- P21 HfZrO4(001) [ferroelectric hafnia (100)] on Fm-3m YN(100): r2SCAN+rVV10 with HSE06 band edges valence-band offset (HfZrO₄ minus YN) -2.28 eV, conduction-band offset (HfZrO₄ minus YN) 2.37 eV
- F4̄3m ZnS (110)/R3̄m CsICl₂ (011̄2) interface: r2SCAN+rVV10 with HSE06 band edges valence-band offset (ZnS minus CsICl₂) 0.73 eV, conduction-band offset (ZnS minus CsICl₂) 0.93 eV
- P4/mbm RbAlF₄ (001)/F4̄3m BeS (110) interface: r2SCAN+rVV10 with HSE06 band edges valence-band offset (RbAlF₄ minus BeS) -0.53 eV, conduction-band offset (RbAlF₄ minus BeS) 5.05 eV
- F4̄3m AlSb (110)/C2/m MnPS₃ (001) interface: r2SCAN+rVV10 with HSE06 band edges valence-band offset (AlSb minus MnPS₃) 1.83 eV, conduction-band offset (AlSb minus MnPS₃) 0.393 eV